First-principles data

compound	space group	theory	result
MnCuZn$_{6}$	P4/mmm	PBEsol	volume of the unit cell (Z = 1) 105.4 Å³
FeCo$_{6}$	R$\bar{3}$	r2SCAN	unit cell volume (hexagonal axes) 229.3 Å³; number of formula units Z 3
In6Se7	P21/m	r2SCAN	conventional cell volume (26 atoms) 686.0 Å³
Ba$_{16}$CuAl$_{6}$NbSb$_{8}$S$_{40}$	P1	HSEsol	volume of the unit cell 1894 Å³; number of formula units Z 1; volume per atom 26.31 Å³